DFT results

1. YCo₃Ge₂ [P6/mmm]: r2SCAN cell volume V 85.74 Å³, number of atoms in the cell 6, volume per atom 14.29 Å³
2. CsAu₂As [Cmcm]: PBEsol volume of the conventional unit cell 519.9 Å³, number of formula units Z 4, volume per atom 32.49 Å³